First-principles data

When ZnMoN₂ (space group P6₃mc) is calculated with r2SCAN + spin-orbit coupling (remark: The undoped crystal's own electrons and holes change the coefficient by 10 μV/K or more up to 10¹⁹ per cm³ at 300 K, up to 10²⁰ at 600 K and up to 10²⁰ at 900 K, and the second set's often at heavier doping and lower temperature too. Those values, of which some even have their sign reversed, hang on the gap, and on giving electrons and holes the same relaxation time. r2SCAN usually makes a gap too narrow. HSE06 gives these bands a gap of 0.53 eV), the undoped Seebeck coefficient (300 K) is -94 μV/K, the undoped Seebeck coefficient (600 K) is -97 μV/K and the undoped Seebeck coefficient (900 K) is -92 μV/K. When copper(I) gallium oxide (space group Pna2₁) is calculated with r2SCAN + spin-orbit coupling (remark: The undoped crystal's own electrons and holes change the coefficient by 10 μV/K or more up to 10²⁰ per cm³ at 600 K and up to 10²¹ at 900 K, and the second set's often at heavier doping and lower temperature too. Those values, of which some even have their sign reversed, hang on the gap, and on giving electrons and holes the same relaxation time. r2SCAN usually makes a gap too narrow. HSE06 gives these bands a gap of 1.53 eV; The holes are so heavy that they may hop rather than move in bands, which the calculation assumes), the undoped Seebeck coefficient (300 K) is -813 μV/K, the undoped Seebeck coefficient (600 K) is -417 μV/K and the undoped Seebeck coefficient (900 K) is -292 μV/K. We ran r2SCAN + spin-orbit coupling on TlTbSe₂ (space group R3̄m) and found that its undoped Seebeck coefficient (a, 900 K) is 116 μV/K and its undoped Seebeck coefficient (c, 900 K) is 704 μV/K. When Cu₂ScGaO₄ (space group P3̄m1) is calculated with r2SCAN + spin-orbit coupling (remark: The undoped crystal's own electrons and holes change the coefficient by 10 μV/K or more up to 10¹⁸ per cm³ at 900 K, and the second set's often at heavier doping and lower temperature too. Those values hang on the gap, and on giving electrons and holes the same relaxation time. r2SCAN usually makes a gap too narrow. HSE06 gives these bands a gap of 2.50 eV), the undoped Seebeck coefficient (900 K) is -443 μV/K.